Calculated properties

1. Ti4AlC2Te in P-6m2: PBEsol calculated VBM–CBM gap 0.0 eV